Q: What does r2SCAN + spin-orbit coupling give for Ba2ZrTiN4 (P4mm) (remark: The undoped crystal's own electrons and holes change the coefficient by 10 μV/K or more up to 10¹⁸ per cm³ at 900 K, and the second set's often at heavier doping and lower temperature too. Those values hang on the gap, and on giving electrons and holes the same relaxation time. r2SCAN usually makes a gap too narrow. HSE06 gives these bands a gap of 1.86 eV)?
A: The intrinsic Saa(600 K) is -409 uV/K and the intrinsic Saa(900 K) is -262 uV/K.